First-principles data

compound  symmetry  functional  remark  result
LaCu  Cmcm, orthorhombic  r2SCAN  -  energy above the hull (EAH) 14 meV per atom; cohesive energy per atom 4.06 eV atom⁻¹; density of states at the Fermi level 0.75 per eV per atom; bare electronic specific heat coefficient γ 3.54 mJ/(mol K²); volumetric mass density 6.73 g/cm³
Sc5NiPt4  P4/mmm, tetragonal  r2SCAN  -  energy above the hull (EAH) 18 meV per atom; cohesive energy per atom 5.89 eV atom⁻¹; density of states at the Fermi level 0.57 per eV per atom; bare electronic specific heat coefficient γ 13.3 mJ/(mol K²); volumetric mass density 10.2 g/cm³; E_form (SOC) -1.117 eV atom⁻¹
K3PaPu2S6  C2/m, monoclinic  r²SCAN+rVV10  -  energy above the hull (EAH) 6 meV per atom; cohesive energy per atom 4.87 eV atom⁻¹; density of states at the Fermi level 0.61 per eV per atom; bare electronic specific heat coefficient γ 17.4 mJ/(mol K²); volumetric mass density 5.31 g/cm³; E_form (SOC) -1.896 eV atom⁻¹
CaCu2Ga2  I4/mmm  r2SCAN  -  energy above the hull (EAH) 61 meV per atom; cohesive energy per atom 3.41 eV atom⁻¹; density of states at the Fermi level 0.41 per eV per atom; bare electronic specific heat coefficient γ 4.85 mJ/(mol K²); volumetric mass density 5.83 g/cm³
Ca5Mg4Ag  P4/mmm, tetragonal  r2SCAN  -  energy above the hull (EAH) 40 meV per atom; cohesive energy per atom 2.12 eV atom⁻¹; density of states at the Fermi level 0.77 per eV per atom; bare electronic specific heat coefficient γ 18.2 mJ/(mol K²); volumetric mass density 2.25 g/cm³
VMnGa2  P4/mmm, tetragonal  r2SCAN  -  energy above the hull (EAH) 54 meV per atom; cohesive energy per atom 3.64 eV atom⁻¹; density of states at the Fermi level 0.35 per eV per atom; bare electronic specific heat coefficient γ 3.32 mJ/(mol K²); volumetric mass density 7.36 g/cm³
Mg7Sn  I4/mmm, tetragonal  r2SCAN  -  energy above the hull (EAH) 42 meV per atom; cohesive energy per atom 1.96 eV atom⁻¹; density of states at the Fermi level 0.37 per eV per atom; bare electronic specific heat coefficient γ 6.96 mJ/(mol K²); volumetric mass density 2.66 g/cm³; E_form (SOC) -0.056 eV atom⁻¹
Sc4TeSe3  Pmmm, orthorhombic  r2SCAN  -  energy above the hull (EAH) 82 meV per atom; cohesive energy per atom 4.89 eV atom⁻¹; density of states at the Fermi level 0.61 per eV per atom; bare electronic specific heat coefficient γ 11.60 mJ/(mol K²); volumetric mass density 5.21 g/cm³; E_form (SOC) -1.638 eV atom⁻¹
Zr4Pd3Au  Pm, monoclinic  r2SCAN  -  energy above the hull (EAH) 21 meV per atom; cohesive energy per atom 5.45 eV atom⁻¹; density of states at the Fermi level 0.93 per eV per atom; bare electronic specific heat coefficient γ 17.52 mJ/(mol K²); volumetric mass density 9.45 g/cm³; E_form (SOC) -0.654 eV atom⁻¹
Ca3Pt4Sn4  I-43m, cubic  r2SCAN  -  energy above the hull (EAH) 193 meV per atom; cohesive energy per atom 4.56 eV atom⁻¹; density of states at the Fermi level 0.49 per eV per atom; bare electronic specific heat coefficient γ 12.6 mJ/(mol K²); volumetric mass density 8.45 g/cm³; E_form (SOC) -0.713 eV atom⁻¹
NdTe2  P4/nmm  r²SCAN+rVV10  4f levels left out  energy above the hull (EAH) 12 meV per atom; density of states at the Fermi level 0.18 per eV per atom; bare electronic specific heat coefficient γ 1.29 mJ/(mol K²); volumetric mass density 7.22 g/cm³; E_form (SOC) -1.480 eV atom⁻¹
CaY4Pd15  P4/mmm, tetragonal  r2SCAN  -  energy above the hull (EAH) 11 meV per atom; cohesive energy per atom 4.81 eV atom⁻¹; density of states at the Fermi level 0.45 per eV per atom; bare electronic specific heat coefficient γ 21.4 mJ/(mol K²); volumetric mass density 9.64 g/cm³